DFT (PBEsol) predicts that tetragonal ordered InAs0.5Sb0.5 (space group P-4m2) has a unit cell volume of 125.6 Å³ and a number of atoms in the cell of 4. r2SCAN meta-GGA predicts that monoclinic TaPt3 (space group P21/m) has a unit cell volume of 249.4 Å³ and a number of formula units Z of 4. DFT (PBEsol) gives cubic MgNbO3 (space group Pm-3m) a unit cell volume of 61.93 Å³, a number of atoms in the cell of 5 and a volume per atom of 12.39 Å³. r2SCAN meta-GGA predicts that monoclinic Ba5CuC2O2 (space group C2/m) has a unit cell volume of 3278 Å³ and a number of formula units Z of 12. PET-MAD-S 1.6 (machine-learned potential) gives monoclinic RaN2 (space group C2/c) a unit cell volume (12 atoms) of 246.1 Å³. r2SCAN meta-GGA gives orthorhombic KAg4F4 (space group Cmmm) a unit cell volume of 283.9 Å³ and a number of atoms in the cell of 18. r2SCAN meta-GGA predicts that tetragonal Fe4BeSbAs (space group P4/mbm) has a unit cell volume (28 atoms) of 379.1 Å³. DFT (PBEsol) predicts that cubic NbTa2 (space group Fd-3m) has a unit cell volume of 442.5 Å³ and a number of atoms in the cell of 24.